ordered HgSe0.5S0.5 (I-42d); r2SCAN+rVV10; real dielectric function ε1(633 nm): 9.1; imaginary part of the dielectric function at 633 nm: 4.5
SrCuInS3 (P2_1/m), H interstitial (H_i), at the allowed chemical potentials that minimize its formation energy; r2SCAN with HSE06 band edges; defect formation energy E^f for a mid-gap Fermi level: 1.65 eV
LaCuSnS3 (P21/m); r2SCAN with spin–orbit coupling; r2SCAN-calculated gap including spin-orbit effects: 0.91 eV
C12H26Cl4N2O2Pt (P-1); r2SCAN+rVV10; calculated band gap Eg: 2.48 eV
YAlS3 (Ama2); r2SCAN+rVV10; Y-site Vzz: 2.56 ×10²¹ V/m²; asymmetry parameter of the electric field gradient at Y: 0.43; Al-site Vzz: 1.68 ×10²¹ V/m²; asymmetry parameter of the electric field gradient at Al: 0.36; absolute value of the nuclear quadrupole coupling constant of aluminum: 5.97 MHz; max. NQR freq. (Al): 1.75 MHz
D019 yttrium trialuminide (P6_3/mmc); r²SCAN; a-axis plasma energy: 3.6 eV; plasma frequency ωp along c: 5.8 eV
MgZrN2 (I41/amd), electrons; HSE06 with spin–orbit coupling; thermopower at 600 K for a doping level of 1e+18 cm⁻³: -459 μV K⁻¹; thermopower at 600 K for a doping level of 1e+19 cm⁻³: -264 μV K⁻¹; thermopower at 600 K for a doping level of 1e+20 cm⁻³: -100 μV K⁻¹
copper(II) oxide (CuO) (C2/c); r2SCAN+U; theoretical density: 6.65 g cm⁻³ [experiment: CuO (tenorite, C2/c): density 6.508 g/cm³ (299 K)]
PdSnSe2 (Pmn2_1); r2SCAN+rVV10; theoretical density: 7.32 g cm⁻³; E_hull (compound itself excluded from the hull): 30 meV/atom; energy of cohesion: 3.76 eV/atom; DOS(EF): 0.23 per eV per atom
melt-quenched amorphous N0.5714Si0.4286, Cl at the N position (ClN), averaged over sites; HSE06 (remark: this method failed its lab check in oxides; a learned potential made the glass); U_eff (q = +1): -1.26 eV
Co2PtNi3 (P3m1); MACE-MPA-0 (machine-learned potential); stiffness matrix element C44: 83.46 GPa; Voigt-Reuss-Hill Poisson ratio ν_VRH: 0.297; longitudinal wave speed cL in a polycrystal: 5.461 km/s; speed of sound (shear waves, polycrystal): 2.932 km/s; ΘD (elastic): 424.8 K
Ga2AlBSb4 (I-42m); PBEsol (remark: doubtful); mean clamped-ion dielectric constant: 15.75; orientation-averaged phonon thermal conductivity at 300 K: 27.17 W m-1 K-1; κph(300 K) perpendicular to the c axis: 28.42 W m-1 K-1; κph ∥ c at 300 K: 24.66 W m-1 K-1; average lattice thermal conductivity of the isotopically pure crystal at 300 K: 27.70 W m-1 K-1; orientationally averaged refractive index in the long-wavelength limit: 3.968
TiTaRh (Cmcm); r²SCAN; reflectance at a wavelength of 450 nm: 54 %; reflectance at a wavelength of 550 nm: 59 %; reflectance at a wavelength of 633 nm: 60 %; reflectance at a wavelength of 650 nm: 60 %
CrB-type strontium monosilicide (Cmcm); r²SCAN; imaginary part of the interband dielectric function at 3 eV: 12; imaginary part of the interband dielectric function at 5 eV: 6.3
SrAs2Se4 (P1); r2SCAN+rVV10 shifted to the HSE06 gap; calculated optical absorption onset relative to Eg: 0.20 eV; photon energy hν at the 10 per micron onset of direct absorption: 2.28 eV; 589 nm absorption coefficient due to k-conserving transitions: 7.1 per μm; ideal PCE at 0.5 μm absorber thickness (direct transitions only): 24.5 %
Ti4Ta2C3Sb3 (C2/c); r²SCAN; Ta-site Vzz: 8.91 ×10²¹ V/m²; asymmetry parameter of the electric field gradient at Ta: 0.00; absolute value of the nuclear quadrupole coupling constant of tantalum: 683 MHz; max. NQR freq. (Ta): 146 MHz